We ran r²SCAN+SOC on Ag2MgSnS4 (silver magnesium tin sulfide) [I-4] and found that its spin-orbit-induced spin splitting in the valence band is 2 meV, its valence-band spin-splitting coefficient α is 0.07 eV Å and its conduction-band spin splitting is 0.00 meV.

When non-crystalline La0.52Al0.48O1.5 is calculated with r²SCAN+rVV10 (remark: a learned potential made the glass), the specific heat capacity in the harmonic approximation at 500 K is 0.506 kJ/(kg K) and the specific heat capacity in the harmonic approximation at 600 K is 0.524 kJ/(kg K).

We ran r2SCAN meta-GGA on CaRh4Ge2 [P42/mnm] and found that its Ca-3d N(E_F) per eV per Ca atom is 0.15, its Rh-4d N(E_F) per eV per Rh atom is 0.80, its Ge-4s N(E_F) per eV per Ge atom is 0.043 and its Ge-4p N(E_F) per eV per Ge atom is 0.25.

When K3ScH5F [P1] is calculated with HSE06 hybrid DFT, the effective mass of electrons is 0.97 m0.

We ran r2SCAN meta-GGA on RbFeIrAs2 (rubidium iron iridium arsenide) [I-4m2] and found that its average QTAIM atomic volume of Rb is 26.3 Å3, its average QTAIM atomic volume of Fe is 12.4 Å3, its average QTAIM atomic volume of Ir is 22.4 Å3 and its average QTAIM atomic volume of As is 25.6 Å3.

When TbIr4B4 [P42/n] is calculated with r2SCAN meta-GGA, the Fermi-level density of states is 0.24 per eV per atom.

When the (100) face of TbCr4Al8 intermetallic [I4/mmm] (terminated by TbAl4 over Al) is calculated with r2SCAN meta-GGA, the work function φ is 4.27 eV.

When Ta3FeRu2 intermetallic [Cmmm] is calculated with r2SCAN meta-GGA, the ω_p is 4.22 eV, the rms band velocity at the Fermi level is 4.76 ×10⁵ m/s, the ρ_0 × λ is 14.2 ×10⁻¹⁶ Ω m², the min. plasma freq. is 3.20 eV, the Drude plasma energy (maximum over directions) is 4.72 eV and the electrical resistivity times electron mean free path (ρ·λ) for transport along the best axis is 11.7 ×10⁻¹⁶ Ω m².